Calculated properties

[r²SCAN] Cu2Pt9Zn in P4/mmm, tetragonal: absorption of a small sphere in water (400 to 700 nm) = 14 μm²/μm³, absorption of a small sphere in water (700 to 1350 nm) = 2.5 μm²/μm³
[r²SCAN] In4IrLa in Pmma, orthorhombic: absorption of a small sphere in water (400 to 700 nm) = 13 μm²/μm³, absorption of a small sphere in water (700 to 1350 nm) = 2.9 μm²/μm³
[r²SCAN] Al9Sc2Ta in P4/mmm, tetragonal: absorption of a small sphere in water (400 to 700 nm) = 14 μm²/μm³, absorption of a small sphere in water (700 to 1350 nm) = 5.1 μm²/μm³
[r²SCAN] Mg8Pd4Sr in I4/mmm, tetragonal: absorption of a small sphere in water (400 to 700 nm) = 30 μm²/μm³, absorption of a small sphere in water (700 to 1350 nm) = 3.0 μm²/μm³
[r²SCAN] Sr2Cu3AgGe4 in P-4m2: absorption of a small sphere in water (400 to 700 nm) = 31 μm²/μm³, absorption of a small sphere in water (700 to 1350 nm) = 4.5 μm²/μm³
[r²SCAN] Au3Ba4Pd in Pmm2, orthorhombic: absorption of a small sphere in water (400 to 700 nm) = 27 μm²/μm³, absorption of a small sphere in water (700 to 1350 nm) = 11 μm²/μm³
[r²SCAN] Ca2Ge2InPd5 in P4/mbm, tetragonal: absorption of a small sphere in water (400 to 700 nm) = 25 μm²/μm³, absorption of a small sphere in water (700 to 1350 nm) = 6.2 μm²/μm³
[r²SCAN] V2WRu in Fm-3m: absorption of a small sphere in water (400 to 700 nm) = 8.0 μm²/μm³, absorption of a small sphere in water (700 to 1350 nm) = 3.1 μm²/μm³
[r²SCAN] SiTa2 in Pnma, orthorhombic: absorption of a small sphere in water (400 to 700 nm) = 12 μm²/μm³, absorption of a small sphere in water (700 to 1350 nm) = 4.4 μm²/μm³
[r²SCAN] AsS2SbY4 in P2/m, monoclinic: absorption of a small sphere in water (400 to 700 nm) = 13 μm²/μm³, absorption of a small sphere in water (700 to 1350 nm) = 19 μm²/μm³
[r²SCAN] AgPd8Sb2 in Immm, orthorhombic: absorption of a small sphere in water (400 to 700 nm) = 20 μm²/μm³, absorption of a small sphere in water (700 to 1350 nm) = 4.5 μm²/μm³
[r²SCAN] Sc2MgGa3 in Fmmm: absorption of a small sphere in water (400 to 700 nm) = 13 μm²/μm³, absorption of a small sphere in water (700 to 1350 nm) = 4.9 μm²/μm³
[r²SCAN] AgPdPt in P3m1, trigonal: absorption of a small sphere in water (400 to 700 nm) = 19 μm²/μm³, absorption of a small sphere in water (700 to 1350 nm) = 3.3 μm²/μm³
[r²SCAN] Y2Ni4Sn3 in Cmce: absorption of a small sphere in water (400 to 700 nm) = 18 μm²/μm³, absorption of a small sphere in water (700 to 1350 nm) = 6.3 μm²/μm³
[r²SCAN] Ca2PdAg in P21/m: absorption of a small sphere in water (400 to 700 nm) = 34 μm²/μm³, absorption of a small sphere in water (700 to 1350 nm) = 6.6 μm²/μm³
[r²SCAN] AsCaRh in I4/mmm, tetragonal: absorption of a small sphere in water (400 to 700 nm) = 19 μm²/μm³, absorption of a small sphere in water (700 to 1350 nm) = 6.6 μm²/μm³
[r²SCAN] L21 AlCrFe2: absorption of a small sphere in water (400 to 700 nm) = 12 μm²/μm³, absorption of a small sphere in water (700 to 1350 nm) = 4.1 μm²/μm³
[r²SCAN] IrP2RhSr in I-4m2, tetragonal: absorption of a small sphere in water (400 to 700 nm) = 18 μm²/μm³, absorption of a small sphere in water (700 to 1350 nm) = 9.5 μm²/μm³
[r²SCAN] Sr2NiIn2 in C2/m: absorption of a small sphere in water (400 to 700 nm) = 29 μm²/μm³, absorption of a small sphere in water (700 to 1350 nm) = 6.3 μm²/μm³
[r²SCAN] Hg4K3Na4 in Immm, orthorhombic: absorption of a small sphere in water (400 to 700 nm) = 98 μm²/μm³, absorption of a small sphere in water (700 to 1350 nm) = 6.3 μm²/μm³
[r²SCAN] V2WAl in P4/mmm: absorption of a small sphere in water (400 to 700 nm) = 9.6 μm²/μm³, absorption of a small sphere in water (700 to 1350 nm) = 4.1 μm²/μm³
[r²SCAN] CuLa2O6Zn in R-3, rhombohedral: absorption of a small sphere in water (400 to 700 nm) = 31 μm²/μm³, absorption of a small sphere in water (700 to 1350 nm) = 7.5 μm²/μm³
[r²SCAN] Bi3Ga3Zr10 in P-62m, hexagonal: absorption of a small sphere in water (400 to 700 nm) = 16 μm²/μm³, absorption of a small sphere in water (700 to 1350 nm) = 4.7 μm²/μm³
[r²SCAN] Mg2PdAl6 in P-3m1: absorption of a small sphere in water (400 to 700 nm) = 8.9 μm²/μm³, absorption of a small sphere in water (700 to 1350 nm) = 2.8 μm²/μm³
[r²SCAN] B3Nb10Si3 in Fmm2, orthorhombic: absorption of a small sphere in water (400 to 700 nm) = 12 μm²/μm³, absorption of a small sphere in water (700 to 1350 nm) = 4.4 μm²/μm³
[r²SCAN] HIrLaSi in P4/nmm, tetragonal: absorption of a small sphere in water (400 to 700 nm) = 15 μm²/μm³, absorption of a small sphere in water (700 to 1350 nm) = 6.2 μm²/μm³